Calculated properties

GaInZnO4 (No. 63), holes in the valence band
functional: r²SCAN + SOC
peak relaxation-time-normalized power factor at 300 K: 19 ×10¹⁰ W/(m K² s)
peak relaxation-time-normalized power factor at 600 K: 42 ×10¹⁰ W/(m K² s)
peak relaxation-time-normalized power factor at 900 K: 56 ×10¹⁰ W/(m K² s)

film of R-3m CuGaO2 (01-12) on F-43m VFeSb (100)
functional: r²SCAN+rVV10
interfacial work of separation: 1.38 J m⁻²
smallest cross-interface atomic separation: 2.05 angstrom
dipole-induced potential shift at the interface: 0.331 eV

CaZnS2O8 (No. 12), site: Zn
functional: r²SCAN+U ΔSCF, scaled to measurement
estimated lowest 4f→5d absorption energy of Ce³⁺: 4.03 eV

CuMg2InS4 (I-42m), holes
functional: HSE06 + SOC
peak relaxation-time-normalized power factor at 300 K: 24 ×10¹⁰ W/(m K² s)
peak relaxation-time-normalized power factor at 600 K: 47 ×10¹⁰ W/(m K² s)
peak relaxation-time-normalized power factor at 900 K: 54 ×10¹⁰ W/(m K² s)